formula; symmetry; theory; result
Sr₂Li₃AgAl₂Se₈; P2, #3; DFT (PBEsol); "volume of the unit cell 375.1 Å³; number of atoms in the cell 16"
Cu2ZnSnS4; Pmn21; r²SCAN+rVV10; volume of the unit cell (Z = 2) 313.1 Å³
TaVMn4Ga2; I4/mmm; PET-OMat-S (machine-learned potential); "volume of the unit cell 210.4 Å³; number of formula units Z 2"
Cd₃SeTe₂; C2/m, #12; DFT (r2SCAN); volume of the unit cell (24 atoms) 635.0 Å³
NaRaP; P6₃/mmc, #194; r²SCAN+rVV10; "volume of the unit cell 180.8 Å³; number of formula units Z 2; volume per atom 30.13 Å³"
Ta₂VCo₂Si₃; Cmcm, #63; DFT (PBE); "volume of the unit cell 431.4 Å³; number of atoms in the cell 32; volume per atom 13.48 Å³"
Zr₂Co; I4/mcm, #140; r²SCAN+rVV10; "volume of the unit cell 218.4 Å³; number of atoms in the cell 12"
Ba₃Sc₂O₅I₂; I4/mmm, #139; DFT (r2SCAN); volume of the unit cell (24 atoms) 525.4 Å³
B8 baria; -; DFT (r2SCAN); "volume of the unit cell 82.10 Å³; number of atoms in the cell 4; volume per atom 20.52 Å³"
C6H6CoNO3P; P-1; r²SCAN+rVV10; volume of the unit cell (Z = 2) 352.1 Å³
Ti3MoW2Ge2Si; Amm2; MACE-MPA-0 (machine-learned potential); volume of the unit cell (Z = 2) 280.0 Å³
CaMgC₃; P2₁/m, #11; r²SCAN+rVV10; "volume of the unit cell 127.4 Å³; number of formula units Z 2"
AgIn; P-6m2; DFT (r2SCAN); "volume of the unit cell (Z = 1) 41.23 Å³; volume per atom 20.62 Å³"
LiMg₇V₁₅AsO₃₂; Cm, #8; hybrid DFT (HSE06); "volume of the unit cell (112 atoms) 1185 Å³; volume per atom 10.58 Å³"
Y₃TiSn₂N₂; P3m1, #156; r²SCAN+SOC; volume of the unit cell (8 atoms) 152.1 Å³
TaCO₄; Immm, #71; r²SCAN+rVV10; "volume of the unit cell (Z = 4) 298.3 Å³; volume per atom 12.43 Å³"